Computed values

Task: estimate the r2SCAN+rVV10 result for K2CuP (space group Cmcm).
Answer: shear modulus μ 13.1 GPa, tensile modulus 34.0 GPa, Poisson's ratio ν 0.30, mass density 2.82 g/cc, bulk modulus B 27.5 GPa and elastic anisotropy (universal index) 2.4

Q: What does r2SCAN meta-GGA give for tetragonal CaLaS2 (space group P4/mmm, tetragonal)?
A: The shear modulus μ is 43.8 GPa, the tensile modulus is 109 GPa, the Poisson's ratio ν is 0.25, the mass density is 4.12 g/cc, the bulk modulus B is 73.2 GPa and the elastic anisotropy (universal index) is 1.0.

Q: What does r2SCAN+rVV10 give for monoclinic HfTeSe4 (space group P2/m, monoclinic)?
A: The shear modulus μ is 20.9 GPa, the tensile modulus is 51.4 GPa, the Poisson's ratio ν is 0.23, the mass density is 6.43 g/cc, the bulk modulus B is 25.8 GPa and the elastic anisotropy (universal index) is 3.7.

Task: estimate the r2SCAN meta-GGA result for rhombohedral BiInO3 (space group R3c, rhombohedral).
Answer: shear modulus μ 31.5 GPa, tensile modulus 84.5 GPa, Poisson's ratio ν 0.34, mass density 8.52 g/cc, bulk modulus B 83.3 GPa and elastic anisotropy (universal index) 2.3

Task: estimate the r2SCAN meta-GGA result for half-Heusler ZrPtSn.
Answer: shear modulus μ 70.5 GPa, tensile modulus 182 GPa, Poisson's ratio ν 0.29, mass density 10.4 g/cc, bulk modulus B 146 GPa and elastic anisotropy (universal index) 0.07

Q: What does r2SCAN meta-GGA give for Sc4CoRu3 (space group I4/mmm)?
A: The shear modulus μ is 59 GPa and the tensile modulus is 154 GPa.

Q: What does r2SCAN meta-GGA give for tetragonal CaAgSF (space group P4/nmm, tetragonal)?
A: The shear modulus μ is 33.0 GPa, the tensile modulus is 85.9 GPa, the Poisson's ratio ν is 0.30, the mass density is 4.83 g/cc, the bulk modulus B is 71.6 GPa and the elastic anisotropy (universal index) is 0.14.

Q: What does r2SCAN meta-GGA give for tetragonal Ca3MgAg2 (space group P4/mmm, tetragonal)?
A: The shear modulus μ is 14.3 GPa, the tensile modulus is 37.6 GPa, the Poisson's ratio ν is 0.31, the mass density is 3.68 g/cc, the bulk modulus B is 33.3 GPa and the elastic anisotropy (universal index) is 0.52.